Calculated properties

| Crystal | Symmetry | Theory | Result |
|---|---|---|---|
| Al3GaP2As2 | Amm2 | HISS | unit cell volume 342.2 Å³; number of atoms in the cell 16; volume per atom 21.39 Å³ |
| TaTi₃Si₂Ge₂ | Pm | r2SCAN+D3(BJ) | volume of the unit cell (8 atoms) 121.2 Å³ |
| Sc3InS6 | C2/c | r²SCAN | conventional cell volume 871.2 Å³; number of atoms in the cell 40 |
| Ag₂InS₂Cl | Cmc2₁ | r2SCAN+rVV10 | volume of the unit cell (24 atoms) 579.6 Å³; volume per atom 24.15 Å³ |